Calculated properties

orthorhombic TiRbF4 (Cmcm)
functional: r2SCAN+U
separation of the two highest valence bands in the VBM spin channel: 0.00 eV

CdMnIn4S8 (P-4)
functional: r2SCAN+rVV10
separation of the two highest valence bands in the VBM spin channel: 0.00 eV

orthorhombic Sc2MnTeO8 (Cmmm)
functional: r2SCAN+U
separation of the two highest valence bands in the VBM spin channel: 0.24 eV

triclinic FeLiBO3 (P1)
functional: r2SCAN+U
separation of the two highest valence bands in the VBM spin channel: 0.01 eV
energy distance to the opposite-spin VBM: 0.03 eV

trigonal CuEuTeO6 (P-31c)
functional: r2SCAN
separation of the two highest valence bands in the VBM spin channel: 0.00 eV

Na4Cu3FeO8 (R-3m)
functional: r2SCAN+U
separation of the two highest valence bands in the VBM spin channel: 0.00 eV

triclinic NpTlH2Br8 (P-1)
functional: r2SCAN+rVV10
separation of the two highest valence bands in the VBM spin channel: 0.12 eV

tetragonal NbGdO4
functional: r2SCAN
separation of the two highest valence bands in the VBM spin channel: 0.00 eV

Ce3AlS6 (Cmc21)
functional: r2SCAN
separation of the two highest valence bands in the VBM spin channel: 0.00 eV
energy distance to the opposite-spin VBM: 1.54 eV

triclinic C18H26CuN4O4S2 (P-1)
functional: r2SCAN+rVV10
separation of the two highest valence bands in the VBM spin channel: 0.44 eV
energy distance to the opposite-spin VBM: 0.25 eV

cubic Gd2CaO4 (Fd-3m)
functional: r2SCAN
separation of the two highest valence bands in the VBM spin channel: 0.15 eV

monoclinic ordered Rb0.5K0.5O3 (C2/m)
functional: r2SCAN
separation of the two highest valence bands in the VBM spin channel: 0.51 eV